Computed values

| formula | space group | case | functional | remark | result |
|---|---|---|---|---|---|
| HfO₂ | Pca2₁ | migration of the As interstitial, polar orthorhombic, q = +5 | HSE06 hybrid DFT | - | migration energy (Em) parallel to [0 0 1] 2.69 eV |
| La2O3 | P-3m1 | Mn migration by the interstitial mechanism, hexagonal, charge +2, unpaired electrons: 5 | r2SCAN meta-GGA | The lowest form's or the saddle's largest moves, in the smaller cell and then in HSE06, add up to over 0.8 Å, so HSE06's value is less sure | migration barrier in the (0 0 1) plane 0.60 eV; three-dimensional diffusion barrier (upper limit) 2.09 eV |
| Sc₂O₃ | Ia3̄ | V_Sc-mediated Al_Sc diffusion, bixbyite, q = -3 | HSE06 hybrid DFT | - | migration barrier in all three dimensions 2.13 eV; energy of the highest-lying transition state in which the impurity atom moves 2.06 eV |
| ZnO | - | migration of the As interstitial, wurtzite, q = +3 | RPA+ on HSE06's orbitals | In r2SCAN a form with the displaced host atom further from the guest, or the host further rearranged, lies up to 0.4 eV below the lowest compact form; this method missed its lab check | migration barrier in the (0 0 1) plane 1.01 eV |
| GeAs₂Te₄ | R3̄m | Ge vacancy (V_Ge) diffusion, ion charge: 2, path: the easiest | HSE06 on a learned potential's paths | - | migration barrier 1.79 eV |
| SiO₂ | - | V_O-mediated N_O diffusion, α-quartz, q = -1 | HSE06 hybrid DFT | At the highest saddle the closed shell isn't the lowest electronic state; this method missed its lab check | energy barrier to migration along [0 0 1] 5.11 eV |
| rutile-type NiF₂ | - | F vacancy (V_F) diffusion, ion charge: -1, path: the easiest | HSE06 on a learned potential's paths | - | migration barrier 0.81 eV |
| tetradymite Bi₂Te₂S | - | migration of the Bi interstitial, ion charge: 3, path: the easiest | HSE06 on a learned potential's paths | - | migration barrier 1.15 eV |